Calculated properties

- CoNiTi2O6 (space group R3, no. 146): DFT (PBEsol) unit cell volume (hexagonal axes, 30 atoms) 297.6 Å³
- Mg2Pd6P (space group Immm, no. 71): r2SCAN meta-GGA volume of the unit cell (18 atoms) 287.3 Å³
- Na3ZnMn2FeSc3O10 (space group Cm, no. 8): r2SCAN meta-GGA volume of the conventional unit cell (Z = 2) 474.8 Å³
- Ni2PtCu3 (space group R-3m, no. 166): r2SCAN meta-GGA volume of the unit cell (hexagonal axes) 428.4 Å³, number of atoms in the cell 36
- antiperovskite Mn3ZnN (space group Pm-3m, no. 221): r2SCAN meta-GGA unit cell volume (5 atoms) 61.25 Å³, volume per atom 12.25 Å³
- VMn5Ru6 (space group Cmmm, no. 65): r2SCAN meta-GGA cell volume V 322.6 Å³, number of formula units Z 2, volume per atom 13.44 Å³
- Nb4CoSi (space group P4/mcc, no. 124): DFT (PBEsol) unit cell volume (12 atoms) 187.2 Å³
- HfPd8Al2 (space group Immm, no. 71): r2SCAN meta-GGA unit cell volume (22 atoms) 339.0 Å³
- Ca2MgP2 (space group Pmc21): HSE06 hybrid DFT unit cell volume (Z = 2) 239.4 Å³
- Ag2CdSnSe3Te (space group Cm): DFT-LDA unit cell volume 449.8 Å³, number of atoms in the cell 16, volume per atom 28.11 Å³
- Ga2AlPAs2 (space group Cm): r2SCAN meta-GGA unit-cell volume (12 atoms) 263.3 Å³
- MnZn2CoSe4 (space group P-42m, no. 111): HSE06 hybrid DFT volume of the unit cell 194.3 Å³, number of formula units Z 1
- Ag2Se3STa2O14 (space group Pm, no. 6): rev-vdW-DF2 unit cell volume 306.6 Å³, number of formula units Z 1
- CsKCd2P2 (space group C2/m, no. 12): r2SCAN meta-GGA volume of the conventional unit cell 363.0 Å³, number of formula units Z 2
- Fe2Ta2Te5Se (space group Pm, no. 6): HSE06+D3(BJ) volume of the conventional unit cell 241.1 Å³, number of atoms in the cell 10, volume per atom 24.11 Å³
- InGa4AlAs6 (space group P3m1, no. 156): DFT (PBEsol) unit cell volume 283.1 Å³, number of atoms in the cell 12, volume per atom 23.59 Å³
- BaGaO3 (space group Pm-3m, no. 221): DFT-LDA conventional cell volume 61.31 Å³, number of atoms in the cell 5
- half-Heusler LiCdP (space group F-43m, no. 216): r2SCANh cell volume 225.2 Å³, number of formula units Z 4, volume per atom 18.77 Å³
- InGaPAs (space group R3m, no. 160): DFT (PBE) cell volume (hexagonal axes) 301.1 Å³, number of formula units Z 3, volume per atom 25.09 Å³
- BAl3P4 (space group Amm2, no. 38): DFT (PBEsol) conventional cell volume 289.7 Å³, number of formula units Z 2, volume per atom 18.11 Å³
- Ge2Sn (space group I41/amd, no. 141): r2SCAN meta-GGA cell volume 321.7 Å³, number of atoms in the cell 12
- PtBrCl (space group P21): r2SCAN+rVV10 unit cell volume 143.0 Å³, number of atoms in the cell 6
- NbW2Mo3S6Se6 (space group P-62m): GFN1-xTB (tight binding) unit cell volume 323.6 Å³, number of atoms in the cell 18, volume per atom 17.98 Å³
- Sc2CrO5 (space group Imm2, no. 44): r2SCAN+U unit cell volume (16 atoms) 197.0 Å³, volume per atom 12.31 Å³